Within r²SCAN, tetragonal zirconium oxide (ZrO2) in P42/nmc is found to have an electron effective mass m* of 0.84 m0. Within r²SCAN, tetragonal LaGdZn2Sb2O2 in P4mm is found to have an electron effective mass m* of 0.20 m0. tetragonal scandium aluminum arsenide (ScAl4As5) in I-4 was studied in GGA-PBEsol, where its electron effective mass m* equals 0.58 m0. Within rVV10, triclinic nickel tantalum chloride (NiTa2Cl12) in P-1 (-3.6% [100] uniaxial strain) (remark: doubtful) is found to have an electron effective mass m* of 4.03 m0. Within r2SCAN+rVV10, triclinic C13H10N2O2 in P-1 is found to have an electron effective mass m* of 12.00 m0. triclinic C9H8BrN3O in P-1 was studied in r2SCAN+rVV10, where its electron effective mass m* equals 11.00 m0. tetragonal cesium molybdenum fluoride (Cs3MoF6) in I4/mmm was studied in r2SCAN+U, where its electron effective mass m* equals 0.50 m0. Within r²SCAN, Bi12SiO20 in I23 is found to have an electron effective mass m* of 0.82 m0. In the lab, Bi12SiO20 (I23) shows an electron mass of 14 m_e (photocarrier kinetic response).